{"compound": "CrRuSbO7", "space_group": "P-1", "method": "r2SCAN+U+rVV10", "remark": "the magnetic order is undecided", "largest atom-resolved magnetic moment [μB]": 2.43, "magnetisation μ0M [T]": 0.00, "magnitude of the spin polarization at the Fermi level [%]": 1}
{"compound": "Co4B6O13", "space_group": "I-43m", "method": "HSE06", "largest atom-resolved magnetic moment [μB]": 2.53, "magnetisation μ0M [T]": 0.00, "FM stabilisation energy against the most favourable competing order [meV per magnetic atom]": -13.3}
{"compound": "2H-niobium(IV) selenide", "method": "r2SCAN+rVV10", "remark": "the magnetic order is undecided", "largest atom-resolved magnetic moment [μB]": 0.53, "magnetisation μ0M [T]": 0.15, "magnitude of the spin polarization at the Fermi level [%]": 62, "FM stabilisation energy against the most favourable competing order [meV per magnetic atom]": 3}
{"compound": "MnAs3", "space_group": "Im-3", "method": "r²SCAN", "largest atom-resolved magnetic moment [μB]": 3.58, "magnetisation μ0M [T]": 0.00, "magnitude of the spin polarization at the Fermi level [%]": 0.00, "FM stabilisation energy against the most favourable competing order [meV per magnetic atom]": -20}
{"compound": "TaFe4P2", "space_group": "P42/mnm", "method": "r²SCAN", "largest atom-resolved magnetic moment [μB]": 2.21, "magnetisation μ0M [T]": 1.18, "magnitude of the spin polarization at the Fermi level [%]": 37, "FM stabilisation energy against the most favourable competing order [meV per magnetic atom]": 76}
{"compound": "FePdAu2", "space_group": "P4/mmm", "method": "r²SCAN", "largest atom-resolved magnetic moment [μB]": 3.40, "magnetisation μ0M [T]": 0.00, "magnitude of the spin polarization at the Fermi level [%]": 0.00, "FM stabilisation energy against the most favourable competing order [meV per magnetic atom]": -43}
{"compound": "NaCr3O8", "space_group": "C2/m", "method": "r2SCAN+U", "largest atom-resolved magnetic moment [μB]": 2.32, "magnetisation μ0M [T]": 0.00, "FM stabilisation energy against the most favourable competing order [meV per magnetic atom]": -5}
{"compound": "Nd3Zn2Cl2", "space_group": "I4/mmm", "method": "r2SCAN+rVV10", "remark": "4f moments left out; the magnetic order is undecided", "largest atom-resolved magnetic moment [μB]": 0.05, "magnetisation μ0M [T]": 0.00, "magnitude of the spin polarization at the Fermi level [%]": 1, "FM stabilisation energy against the most favourable competing order [meV per magnetic atom]": 1}